First-principles data

Calculations on Sc3MoN4 [P2/c, no. 13] with HSE06 yield a magnetic moment of 0.00 μB/formula unit.

With r2SCAN, we obtain for MgNi8Pt19Ag8 [P-3m1, no. 164] (remark: the magnetic order is undecided) a total magnetic moment of 0.00 μB per formula unit.

With r2SCAN, we obtain for YCuSi2 [Cmcm, no. 63] a total spin moment of 0.00 μB per formula unit.

With PBE, we obtain for rock-salt DySe (remark: 4f moments left out) a total magnetization of 0.00 μB per formula unit.

Calculations on Mn2GaAl(AsO4)4 [P-1, no. 2] with HSE06 yield a magnetic moment of 0.00 μB per formula unit.

With HSE06, we obtain for CuCdAlTe3 [C2221, no. 20] a magnetic moment of 0.00 μB/formula unit.

With HSE06, we obtain for TiVS2Te2 [P-6m2, no. 187] (remark: another spin order may be lower) a magnetic moment of 1.00 μB per formula unit.

With r2SCAN+U, we obtain for Ba4FeNbO8 [Cmmm, no. 65] a net magnetic moment of 0.00 μB/formula unit.

With r2SCAN+rVV10, we obtain for IrWSe5 [P-3, no. 147] a magnetic moment of 0.00 μB/formula unit.

With PW91, we obtain for MnFePd3Pt3 [Amm2, no. 38] (remark: another spin order may be lower) a net magnetic moment of 8.58 μB/formula unit.

With r2SCAN, we obtain for Ti3Re2Cd [P4/mmm, no. 123] a net magnetic moment of 0.00 μB per formula unit.

Calculations on Ta8B11 [Imm2, no. 44] with r2SCAN yield a total spin moment of 0.00 μB per formula unit.

Calculations on MnFe2Pt3Ni6 [Pmm2, no. 25] with PBEsol (remark: another spin order may be lower) yield a total spin moment per formula unit of 14.56 μB.

Calculations on BiP2O6F [C2221, no. 20] with r2SCAN+rVV10 yield a net magnetic moment of 0.00 μB per formula unit.

Calculations on TiCu4Ag [F-43m] with PBE yield a total magnetization of 0.00 μB per formula unit.

Calculations on K8(O2)(PO4)2 [C2/m] with r2SCAN yield a net magnetic moment of 0.00 μB/formula unit.

Calculations on SiS2 [P42/nmc, no. 137] with HSE06+D3 yield a magnetic moment per formula unit of 0.00 μB.

Calculations on cubic SrVO3 [Pm-3m, no. 221] with r2SCAN yield a total magnetic moment of 1.0 μB per formula unit.

Calculations on ReAlSi [P4/nmm, no. 129] with LDA yield a magnetic moment of 0.00 μB/formula unit.

With r2SCAN+SOC, we obtain for WFe4 [I4/mmm, no. 139] (remark: another spin order may be lower) a net magnetic moment of 9.07 μB per formula unit.

Calculations on CsBe2(BO3)F2 [R32, no. 155] with r2SCAN yield a net magnetic moment of 0.00 μB per formula unit.

With PBEsol, we obtain for InZr3N2 [P63/mmc, no. 194] a magnetic moment of 0.00 μB per formula unit.

With r2SCAN+U+rVV10, we obtain for V3SBr6Cl [Cm, no. 8] a net moment of 6.00 μB/formula unit.

With r2SCAN+U, we obtain for Li3Mn4O8 [C2/m] (remark: the magnetic order is undecided) a magnetic moment of 0.00 μB/formula unit.

Calculations on CoNi2 [C2/c, no. 15] with r2SCAN yield a total magnetic moment per formula unit of 3.30 μB.

With r2SCAN+rVV10, we obtain for Tl11AgSr12Br24Cl12 [Imm2, no. 44] a net magnetic moment of 0.00 μB/formula unit.

Calculations on MgMnPt2 [Cmmm, no. 65] with r2SCAN+rVV10 (remark: other calculations of this phase find no net moment) yield a total spin moment of 4.53 μB/formula unit.

With r2SCAN+U, we obtain for α-Ni2P2O7 [P21/c] (remark: the magnetic order is undecided) a magnetic moment per formula unit of 1.00 μB.

With r2SCAN, we obtain for BaGe4O9 [P-6c2, no. 188] a net moment per formula unit of 0.00 μB.

Calculations on Sr2AuAs [Fm-3m] with HSE06 yield a magnetic moment of 0.00 μB/formula unit.

Calculations on PdHf7Zr8O32 [P1, no. 1] with r2SCAN yield a net magnetic moment of 0.00 μB/formula unit.

Calculations on Cs4BaSr3As4O12 [P1] with r2SCAN yield a magnetic moment of 0.00 μB/formula unit.